Computed values

Compound, Space group, System, Method, Result
chalcopyrite CuBS2, -, free carriers (electrons), r²SCAN with spin–orbit coupling, Seebeck coefficient at 600 K and a carrier concentration of 1e+18 cm⁻³ -505 uV/K; Seebeck coefficient at 600 K and a carrier concentration of 1e+19 cm⁻³ -312 uV/K; Seebeck coefficient at 600 K and a carrier concentration of 1e+20 cm⁻³ -159 uV/K; Seebeck coefficient at 600 K and a carrier concentration of 1e+21 cm⁻³ -78 uV/K
Au3La, "P63/mmc, No. 194", -, HSE06, C33 152.5 GPa; C44 35.68 GPa; polycrystalline Poisson's ratio ν (Hill average) 0.370; polycrystalline longitudinal sound velocity 2.930 km s⁻¹; polycrystalline shear wave velocity 1.331 km s⁻¹; θ_D^el 157.8 K
RhNi4Y, "F-43m, No. 216", -, r²SCAN, Ni–Ni nearest-neighbor distance 2.39 Å; shortest Ni–Rh bond length 2.84 Å; shortest Y–Ni bond length 2.84 Å
VTiHf4N4, "Cm, No. 8", -, r²SCAN, crystal density 11.32 g cm⁻³; mean nearest-neighbor separation 2.092 Å; lattice constant a 9.992 Å; b-axis length 4.598 Å; length of lattice vector c 6.116 Å; conventional unit cell angle β 114.9 deg